{"compound": "Bi2PdO4", "space_group": "P4/ncc", "method": "r²SCAN + spin-orbit coupling", "remark": "The undoped crystal's own electrons and holes change the coefficient by 10 μV/K or more up to 10¹⁹ per cm³ at 300 K, up to 10²⁰ at 600 K and up to 10²⁰ at 900 K, and the second set's often at heavier doping and lower temperature too. Those values hang on the gap, and on giving electrons and holes the same relaxation time. r2SCAN usually makes a gap too narrow. HSE06 gives these bands a gap of 1.43 eV", "undoped Seebeck coefficient with scattering by density of states (300 K) [μV/K]": -334, "undoped Seebeck coefficient with scattering by density of states (600 K) [μV/K]": -139, "undoped Seebeck coefficient with scattering by density of states (900 K) [μV/K]": -63}
{"compound": "TbAgSe₂", "space_group": "I4₁md", "method": "HSE", "undoped Seebeck coefficient with scattering by density of states (900 K) [μV/K]": -736}